crystal, space group, theory, computed non-polar reference's band gap [eV]
HgCdSe2, Cm, r2SCAN+rVV10, 0.20
Sr2ScAlO5, Cmc21, r²SCAN, 3.39
CuScS2, P3m1, r²SCAN, 1.44